DFT (PBEsol) predicts that ordered K₀.₇₅Na₀.₂₅NbO₃ (space group Im-3m) (-1.2% biaxial strain in the (111) plane) has a strain energy of 4.026 meV per atom and an average in-plane stress (tensile positive) of -4.066 GPa.

MEAM (force field) gives B2 NiMn (space group Pm-3m) (+1.5% uniaxial strain along [111]) a strain energy of 1.809 meV per atom and a uniaxial stress (tension positive) of 3.267 GPa.

PET-MAD-S 1.6 (machine-learned potential) gives ditantalum silicide (space group I4/mcm) (+1.6% uniaxial strain along [100], other dimensions held) a strain energy of 4.015 meV per atom and a uniaxial stress (tension positive) of 5.032 GPa.

HSE12s gives AuCuSn (space group I4/mmm) (+2% biaxial strain in the (001) plane) (remark: doubtful) a strain energy of 6.641 meV per atom.

r2SCAN+D3(BJ) predicts that Ga₂InSe₂Te (space group P3m1) (+1% biaxial strain in the (0001) plane) has a strain energy of 1.528 meV per atom and an average in-plane stress (tensile positive) of 0.922 GPa.

DFT (LDA) predicts that sodium zinc arsenate (space group I-4) (+1% uniaxial strain along [100]) has a strain energy of 0.157 meV per atom and a uniaxial stress (tension positive) of 0.402 GPa.

MACE-MPA-0 (machine-learned potential) predicts that Nb3B4 (space group Immm) (-2.4% biaxial strain in the (100) plane, other dimensions held) has a strain energy of 29.87 meV per atom and an average in-plane stress (tensile positive) of -19.94 GPa.

DFT (LDA) predicts that PtS₆Zr₂ (space group P-31m) (+2% biaxial strain in the (0001) plane, other dimensions held) has a strain energy of 6.348 meV per atom and an average in-plane stress (tensile positive) of 2.522 GPa.

DFT (r2SCAN) predicts that Au3NbTe4 (space group P-43m) (-1% biaxial strain in the (110) plane) has a strain energy of 1.183 meV per atom and an average in-plane stress (tensile positive) of -0.615 GPa.

PET-MAD-S 1.6 (machine-learned potential) predicts that orthorhombic beryllium silicon nitride (-0.5% biaxial strain in the (010) plane) has a strain energy of 0.796 meV per atom and an average in-plane stress (tensile positive) of -2.958 GPa.

hybrid DFT (HSE06) predicts that Mn4N (space group Pm-3m) (+1.6% uniaxial strain along [111], other dimensions held) (remark: doubtful) has a strain energy of 2.319 meV per atom and a uniaxial stress (tension positive) of 3.221 GPa.

rigid-ion Morse (force field) predicts that rutile germanium(IV) oxide (+3% shear strain between [001] and [110]) has a strain energy of 4.470 meV per atom and a shearing stress (τ) of 5.084 GPa.

DFT (PBEsol) predicts that AuBiCs₂ (space group Cmcm) (+1.5% biaxial strain in the (001) plane) has a strain energy of 1.431 meV per atom and an average in-plane stress (tensile positive) of 0.365 GPa.

LAK predicts that tantalum monophosphide (space group I4₁md) (+0.8% uniaxial strain along [110]) has a strain energy of 1.311 meV per atom and a uniaxial stress (tension positive) of 3.240 GPa.

PET-OMat-S (machine-learned potential) gives B35 iron monogermanide (-3.6% uniaxial strain along [1-100], other dimensions held) a strain energy of 17.34 meV per atom and a uniaxial stress (tension positive) of -11.07 GPa.

PET-OMat-S+D3(BJ) (machine-learned potential) gives 2H-SnS2 (space group P-3m1) (-0.8% uniaxial strain along [11-20]) a strain energy of 0.560 meV per atom and a uniaxial stress (tension positive) of -1.011 GPa.

PET-OMAD-S (machine-learned potential) predicts that alpha-elemental bismuth (+2% biaxial strain in the (10-10) plane) has a strain energy of 3.966 meV per atom and an average in-plane stress (tensile positive) of 0.885 GPa.

PET-OMat-S (machine-learned potential) predicts that spinel nickel orthogermanate (-2% biaxial strain in the (001) plane) has a strain energy of 7.199 meV per atom and an average in-plane stress (tensile positive) of -5.892 GPa.

DFT (r2SCAN) predicts that PbGe4SiN8 (space group I-4) (+1.6% uniaxial strain along [001]) has a strain energy of 1.360 meV per atom and a uniaxial stress (tension positive) of 2.437 GPa.